First-principles data

1. ScTaSn in P4/nmm: r²SCAN plasma frequency ωp 3.21 eV, √⟨v_F²⟩ 3.70 ×10⁵ m/s, ρλ 19.3 ×10⁻¹⁶ Ω m², smallest intraband plasma frequency 2.27 eV, max. plasma freq. 3.59 eV, ρλ along the most favorable axis 16.2 ×10⁻¹⁶ Ω m²
2. Zn2Ge3O8 in P4_332, at 300 kelvin: r²SCAN phonon frequency below which 50% of the heat is carried 47 cm^-1, phonon frequency below which 90% of the heat is carried 91 cm^-1
3. TmAl3(BO3)4 in R32, holes: r²SCAN + spin-orbit coupling (remark: The holes are so heavy that they may hop rather than move in bands, which the calculation assumes) Seebeck coefficient (1e+18 cm⁻³ doping, 300 K) 814 μV/K, Seebeck coefficient (1e+19 cm⁻³ doping, 300 K) 616 μV/K, Seebeck coefficient (1e+20 cm⁻³ doping, 300 K) 417 μV/K, Seebeck coefficient (1e+21 cm⁻³ doping, 300 K) 217 μV/K
4. Ba3GeS5 in Pnma: r²SCAN cohesive energy (Ec) 4.63 eV per atom
5. Ba on amorphous ZrO2: r²SCAN with HSE06 band edges (remark: a learned potential made the glass; doubtful) p-type Schottky barrier 4.32 eV
6. CoNi5O8 in F-43m, under biaxial strain of +2% in the (111) plane, other dimensions fixed: HSE06 (remark: doubtful) net magnetization 0.1 μB per atom
7. La2Ru2Ga3 in P-1: r²SCAN bulk modulus 97 GPa
8. Mg5CdO6 in C2/m: r²SCAN + spin-orbit coupling electronic band gap at the r2SCAN+SOC level 3.66 eV
9. Zr5SnSb3 in P6_3/mcm: r²SCAN DOS at EF with SOC 0.65 per eV per atom
10. Ba8Zr3Sb4O24 in I4/mmm, at 300 kelvin: r²SCAN phonon thermal conductivity in the a direction inside one 100 nm grain 3.0 W/m·K, lattice thermal conductivity along the b axis within a single 100 nm grain 3.0 W/m·K, c-axis κph within one 100 nm crystallite 2.3 W/m·K
11. InTe in Fm-3m, +1.5% shear strain between [001] and [110]: SevenNet-l3i5 (machine-learned potential) frequency of the lowest Γ-point optical mode (negative values denote imaginary frequencies) 86.59 cm^-1
12. ScAg2Si2 in I4/mmm: r²SCAN nearest-neighbour spacing d(Si–Si) 2.24 Å, Ag–Si nearest-neighbor distance 2.56 Å, Sc–Si nearest-neighbor distance 3.04 Å
13. tetragonal GeS2 (101) in I-42d: r²SCAN+rVV10 surface energy 0.7 J/m^2
14. Co5Ga3 in Cmmm: r²SCAN lattice parameter a 5.692 Å, lattice parameter b 8.074 Å, lattice constant c 4.031 Å
15. BaRhO6I in P312, under an applied pressure of 5 GPa: r²SCAN (remark: doubtful: two programs disagree under PBEsol) harmonic average of the effective mass of holes over crystal directions 3.956 m₀
16. ScHf2ZrAs4 in P2/m: r²SCAN Vzz at the Sc nucleus -0.24 ×10²¹ V/m², EFG asymmetry (Sc) 0.30, modulus of the scandium nuclear quadrupole coupling e²Qq/h 1.28 MHz, highest ν_NQR(Sc) 0.271 MHz, Vzz at the Zr nucleus -0.97 ×10²¹ V/m², EFG asymmetry (Zr) 0.78